When Tutton salt K2Zn(SeO4)2·6H2O is calculated with r2SCAN, the unit cell volume is 685.1 Å³, the number of formula units Z is 2 and the volume per atom is 11.05 Å³.
We ran SevenNet-l3i5 (machine-learned potential) on orthorhombic KNp2S6 (Immm, No. 71) and found that its unit cell volume (18 atoms) is 431.2 Å³ and its volume per atom is 23.95 Å³.
We ran r2SCAN on TaMo2Sb (P4/nmm) and found that its unit cell volume (8 atoms) is 153.5 Å³ and its volume per atom is 19.19 Å³.
When cubic TaCr2Mn (F-43m, No. 216) is calculated with AM05, the unit cell volume (Z = 4) is 199.0 Å³ and the volume per atom is 12.44 Å³.
When monoclinic ZrGe3O8 (P2/m, No. 10) is calculated with PBEsol, the unit cell volume (12 atoms) is 123.0 Å³ and the volume per atom is 10.25 Å³.
When tetragonal AuAlO2 (P4/mmm, No. 123) is calculated with PBE+D3(BJ), the unit cell volume is 50.36 Å³, the number of atoms in the cell is 4 and the volume per atom is 12.59 Å³.
When orthorhombic WV3C4 (Pmm2, No. 25) is calculated with AM05, the unit cell volume is 75.05 Å³ and the number of atoms in the cell is 8.
When orthorhombic PbGeO4 (Pmn21, No. 31) is calculated with MACE-MPA-0 (machine-learned potential), the unit cell volume (12 atoms) is 146.0 Å³ and the volume per atom is 12.17 Å³.
When KI (Fm-3m) is calculated with PBE, the unit cell volume (8 atoms) is 370.3 Å³.
When orthorhombic NiIrTaTe2 (Pnma, No. 62) is calculated with r2SCAN+rVV10, the unit cell volume is 411.2 Å³ and the number of atoms in the cell is 20.
When AlB2-type NbB2 (P6/mmm) is calculated with optPBE-vdW, the unit cell volume is 28.13 Å³ and the number of atoms in the cell is 3.
When tetragonal ScVCo2Bi2 (I-42d, No. 122) is calculated with r2SCAN, the unit cell volume is 437.8 Å³ and the number of formula units Z is 4.
We ran AM05 on monoclinic BaCuSi2P3 (P21/m, No. 11) and found that its unit cell volume (Z = 2) is 293.4 Å³.
When TiNi3 (Fmmm) is calculated with OFR2, the unit cell volume is 181.7 Å³ and the number of formula units Z is 4.
When hexagonal LuPdGe (P-62m, No. 189) is calculated with r2SCAN, the unit cell volume is 164.8 Å³, the number of formula units Z is 3 and the volume per atom is 18.31 Å³.
We ran PET-OMat-S (machine-learned potential) on monoclinic K2YBiSe4 (P2/m, No. 10) and found that its unit cell volume is 244.1 Å³ and its number of formula units Z is 1.
We ran r2SCAN on tetragonal Ba2MgAg3As4 (P-4m2, No. 115) and found that its unit cell volume is 237.1 Å³ and its number of atoms in the cell is 10.
When monoclinic Cs4CuO4 (C2/m, No. 12) is calculated with PBE, the unit cell volume (Z = 2) is 461.9 Å³.
We ran BLYP on hexagonal Ce3Ga3Ge2O10S3 (P-62c, No. 190) and found that its unit cell volume (Z = 2) is 703.1 Å³ and its volume per atom is 16.74 Å³.
We ran r2SCAN+D4 on triclinic CH3NH3Br2 (P-1, No. 2) and found that its unit cell volume (20 atoms) is 278.6 Å³.
We ran rev-vdW-DF2 on rhombohedral FePC (R-3m, No. 166) and found that its unit cell volume (hexagonal axes, Z = 6) is 219.4 Å³.
We ran PBE+D3 on scheelite-type strontium molybdate (I41/a, No. 88) and found that its unit cell volume (Z = 4) is 353.3 Å³.
We ran revTPSS on tetragonal ScRhGaAl4 (P4/mmm, No. 123) and found that its unit cell volume (7 atoms) is 116.3 Å³.
When trigonal CsYGeCl6 (P312, No. 149) is calculated with r2SCAN+rVV10, the unit cell volume is 311.4 Å³ and the number of formula units Z is 1.
We ran PBEsol on orthorhombic WTiIr2O8 (Cmm2, No. 35) and found that its unit cell volume is 260.2 Å³, its number of formula units Z is 2 and its volume per atom is 10.84 Å³.
When orthorhombic SrTaSO7 (Aea2, No. 41) is calculated with r2SCAN, the unit cell volume is 1109 Å³ and the number of formula units Z is 8.
When Ni2PdInSn2 (Imma) is calculated with PET-OMat-S (machine-learned potential), the unit cell volume (24 atoms) is 449.5 Å³.
We ran PBEsol on tetragonal Zr4In (I4/m, No. 87) and found that its unit cell volume is 218.8 Å³ and its number of atoms in the cell is 10.
When trigonal HfFe2Pd9 (P-3m1, No. 164) is calculated with HSE06 (remark: not the ground state), the unit cell volume is 180.0 Å³ and the number of atoms in the cell is 12.
We ran r2SCAN-L on hexagonal CaSc3 (P-6m2, No. 187) and found that its unit cell volume (4 atoms) is 110.2 Å³ and its volume per atom is 27.55 Å³.
We ran r2SCAN on Nb3Co5B2 (P4/mbm) and found that its unit cell volume is 231.6 Å³ and its number of atoms in the cell is 20.
We ran PBEsol on cubic CaCd4La (F-43m, No. 216) and found that its unit cell volume is 591.4 Å³ and its number of atoms in the cell is 24.